Simulation summary

compound, symmetry, case, theory, remark, result
cubic perovskite cesium strontium chloride, -, mobile holes (h⁺), r2SCAN with spin–orbit coupling, -, Seebeck coefficient at 900 K (doping 1e+18 per cm³) 849 μV/K; Seebeck coefficient at 900 K (doping 1e+19 per cm³) 650 μV/K; Seebeck coefficient at 900 K (doping 1e+20 per cm³) 452 μV/K; Seebeck coefficient at 900 K (doping 1e+21 per cm³) 254 μV/K
Ag2 Mg1 Se4 Si1, "I-42m, No. 121", "+3% uniaxial deformation along [001], cell otherwise fixed", PBEsol, -, lowest optical phonon at the zone centre (negative if imaginary) 39.49 cm⁻¹
C6H2O2F4, P21/c, -, r2SCAN+rVV10, -, bulk modulus 19 GPa
F7 Pb1 Ta1, "P21/m, No. 11", electron carriers, HSE06 with spin–orbit coupling, -, highest power factor over relaxation time (300 K) 6.6 ×10¹⁰ W/(m K² s); highest power factor over relaxation time (600 K) 13 ×10¹⁰ W/(m K² s); highest power factor over relaxation time (900 K) 15 ×10¹⁰ W/(m K² s)
Ba2InSbS5, Cmc21, holes, r2SCAN with spin–orbit coupling, -, highest power factor over relaxation time (300 K) 10 ×10¹⁰ W/(m K² s); highest power factor over relaxation time (600 K) 21 ×10¹⁰ W/(m K² s); highest power factor over relaxation time (900 K) 26 ×10¹⁰ W/(m K² s)
ordered PbZnS1.5Te0.5, "Pm, No. 6", at the lattice parameters of Pb2Cd2S3Te, MACE-MPA-0 (machine-learned potential), -, lowest optical phonon at the zone centre (negative if imaginary) 18.59 cm⁻¹
C1 Ge3, "R3m, No. 160", "-2.25% uniaxial deformation along [11-20], cell otherwise fixed", PBEsol, -, electron-phonon coupling constant λ 0.411; electrons' mean free path at 300 K 6.428 nm
CoU2O6, P321, -, r2SCAN+U, -, magnetisation 0.096 T
As1 Fr1 Pb1, "R3m, No. 160", -, r2SCAN+rVV10, -, electron mass (in the ab plane) 0.48 m_e; electron mass (along c) 0.86 m_e
Ti0.69Nb0.19Bi0.12O2.035 glass, -, -, r2SCAN+rVV10, a learned potential made the glass; this method failed its lab check; its conductivities tend to be low, Allen-Feldman thermal conductivity (600 K) 1.19 W/(m K)
Ag1 Ba1 La1 S2 Te1, "Cmcm, No. 63", -, r2SCAN+rVV10, -, energy above hull 91 meV/atom; cohesive energy 4.81 eV/atom; density 5.27 g/cm³; formation energy with spin-orbit coupling -1.763 eV/atom
In4 La1 Pt1, "Cmcm, No. 63", -, r2SCAN, -, nearest neighbours (Pt–In) 2.67 Å; nearest neighbours (In–In) 2.98 Å; nearest neighbours (La–In) 3.22 Å
H1 Sc1 Se2, "Pmn21, No. 31", -, r2SCAN+rVV10, -, formation energy -1.22 eV/atom
tetragonal cadmium diphosphide, -, "S_P center, 8b (0.02 0.02 0.63), allowed μ_i giving the lowest defect E_form", r2SCAN with HSE06 band edges, -, formation energy with Fermi level at valence band top (charge +1) 0.37 eV; formation energy with Fermi level at valence band top (charge 0) 1.87 eV; formation energy with Fermi level at valence band top (charge -1) 3.40 eV
B3 Be2 K1 O7, "C2/c, No. 15", electron carriers, HSE06 with spin–orbit coupling, -, Seebeck coefficient at 900 K (doping 1e+18 per cm³) -566 μV/K; Seebeck coefficient at 900 K (doping 1e+19 per cm³) -369 μV/K; Seebeck coefficient at 900 K (doping 1e+20 per cm³) -182 μV/K
Ba2 Ni1 Np1 S5, "Cmc21, No. 36", neptunium-237 Mössbauer spectra, r2SCAN+rVV10, -, isomer shift against NpAl2 (Np) -2 mm/s